compound	symmetry	system	theory	result
LiYbGaF6	P-31c	-	r2SCAN	energy above the convex hull 55 meV atom⁻¹; cohesive energy per atom 4.66 eV atom⁻¹; density of states at the Fermi level 0.34 per eV per atom; bare linear specific-heat coefficient γb 7.11 mJ/(mol K²); crystal density 5.39 g/cc; formation energy with SOC -3.352 eV atom⁻¹
Fe2Sb3	R-3c	-	PBEsol+DMFT	Sommerfeld parameter γ 17.600 mJ/(mol K²)
YbMn2As2	P-3m1	-	r2SCAN	energy above the convex hull 0.0 meV atom⁻¹; cohesive energy per atom 3.78 eV atom⁻¹; density of states at the Fermi level 0.16 per eV per atom; bare linear specific-heat coefficient γb 1.90 mJ/(mol K²); crystal density 6.94 g/cc; formation energy with SOC -0.929 eV atom⁻¹
CoNi₂(0001)	P-3m1	6.0 Å film	PBEsol+DMFT	Sommerfeld parameter γ 94.65 mJ/(mol K²)
CuSbSn	F-43m	-	PET-OMAD-S (machine-learned potential)	lowest Γ-point phonon frequency excluding acoustic modes (imaginary reported as negative) 98.14 cm^-1; average linear thermal expansion coefficient at 300 K 13.69 10⁻⁶/K; average Grüneisen parameter at 300 K 1.653; constant-pressure heat capacity (Cp) at 300 K 74.88 J/(mol K); entropy at 298.15 K 139.74 J/(mol K)
Y4MgAg3	Pmmm	-	r2SCAN	energy above the convex hull 13 meV atom⁻¹; cohesive energy per atom 3.61 eV atom⁻¹; density of states at the Fermi level 0.70 per eV per atom; bare linear specific-heat coefficient γb 13.12 mJ/(mol K²); crystal density 5.93 g/cc
CrAu₆Ga	Fmmm	-	r2SCAN	energy above the convex hull 49 meV atom⁻¹; cohesive energy per atom 3.42 eV atom⁻¹; density of states at the Fermi level 0.34 per eV per atom; bare linear specific-heat coefficient γb 6.48 mJ/(mol K²); crystal density 15.9 g/cc; formation energy with SOC -0.065 eV atom⁻¹
Ti₆AgBi₂	P-62m	-	r2SCAN	energy above the convex hull 143 meV atom⁻¹; cohesive energy per atom 3.99 eV atom⁻¹; density of states at the Fermi level 0.76 per eV per atom; bare linear specific-heat coefficient γb 16.11 mJ/(mol K²); crystal density 7.78 g/cc; formation energy with SOC -0.016 eV atom⁻¹
SrZn₂N₂	P-3m1	-	PET-OMAD-S (machine-learned potential)	entropy at 298.15 K 124.50 J/(mol K)
LaPtZn₂Ga	Imm2	-	r2SCAN	energy above the convex hull 52 meV atom⁻¹; cohesive energy per atom 3.79 eV atom⁻¹; density of states at the Fermi level 0.64 per eV per atom; bare linear specific-heat coefficient γb 7.55 mJ/(mol K²); crystal density 9.07 g/cc; formation energy with SOC -0.707 eV atom⁻¹
La₆PdIn₂	P-62m	-	r2SCAN	energy above the convex hull 26 meV atom⁻¹; cohesive energy per atom 4.11 eV atom⁻¹; density of states at the Fermi level 0.94 per eV per atom; bare linear specific-heat coefficient γb 19.89 mJ/(mol K²); crystal density 6.65 g/cc
V₆Mo	R-3	-	r2SCAN	energy above the convex hull 16 meV atom⁻¹; cohesive energy per atom 4.85 eV atom⁻¹; density of states at the Fermi level 1.34 per eV per atom; bare linear specific-heat coefficient γb 22.05 mJ/(mol K²); crystal density 7.02 g/cc